Compound	Symmetry	Theory	Remark	Result
monoclinic MnGdSb2O8	P2, no. 3	PBEsol+U	another spin order may be lower	magnetic moment per formula unit 11.00 μB
orthorhombic CrFeS3	Pnma, no. 62	r2SCAN+rVV10	-	M_tot per f.u. 0.00 μ_B
monoclinic aluminum arsenate	P2_1/c, no. 14	GGA-PBE	-	total magnetic moment 0.00 μB per formula unit
monoclinic gadolinium pyrosilicate	C2/m, no. 12	GGA-PBEsol	other calculations of this phase find no net moment	total spin moment per formula unit 14.00 μB
trigonal Al2Li13Si3	P-3m1, no. 164	GGA-PBE	-	magnetic moment 0.00 μB/formula unit
orthorhombic Sc3As2S	Immm, no. 71	r²SCAN	-	net magnetic moment 0.00 μB/formula unit
tetragonal CdPtZr4	P4/mmm, no. 123	GGA-PBEsol	-	magnetic moment 0.00 μB/formula unit
rhombohedral Fe6LiGe4	R-3m, no. 166	GGA-PBE	other calculations of this phase find no net moment	magnetic moment 11.29 μB per formula unit
C16 NiZr2	-	r²SCAN	-	net moment per formula unit 0.00 μB
tetragonal TlPt6Cr	P4/mmm, no. 123	WC	another spin order may be lower	magnetic moment 2.30 μB per formula unit
tetragonal SnMnBa	P4/nmm, no. 129	GGA-PBEsol	-	total spin moment 0.00 μB/formula unit
cubic Ru2ZrHf	Fm-3m, no. 225	r²SCAN	-	total spin moment 0.00 μB per formula unit
tetragonal Pt2TiMgAs2	I-42d, no. 122	r²SCAN	-	net moment 0.00 μB/formula unit
CaCuNiTe3	P1	r²SCAN	the magnetic order is undecided	magnetic moment 0.31 μB per formula unit
monoclinic InY3BaSi2	P2_1/c, no. 14	r²SCAN	-	total magnetic moment per formula unit 0.62 μB
triclinic Si18S35	P1, no. 1	r2SCAN+rVV10	-	magnetic moment 0.00 μB/formula unit
rhombohedral FeCr3O6	R3, no. 146	GGA-PBE	-	total magnetic moment 2.0 μB/formula unit
tetragonal Ga3Ag5Ba2	P-4m2, no. 115	r²SCAN	-	total spin moment 0.00 μB per formula unit
hübnerite (manganese tungstate)	-	mTASK	not the ground state	magnetic moment 5.00 μB per formula unit
orthorhombic MoY2GdB7	Cmcm, no. 63	PBE+U	another spin order may be lower	magnetic moment per formula unit 7.25 μB
hexagonal Ga2Np	P6/mmm, no. 191	GGA-PBEsol	other calculations of this phase find no net moment	magnetic moment per formula unit 3.67 μB
rhombohedral Nb2Na2TeS3	R3m, no. 160	r²SCAN	-	total spin moment 0.00 μB per formula unit
trigonal AlSiTe3	P-31m, no. 162	vdW-DF3-opt2	-	total magnetic moment per formula unit 0.00 μB
GeI2	Fd-3m	r²SCAN	-	net magnetic moment 0.00 μB/formula unit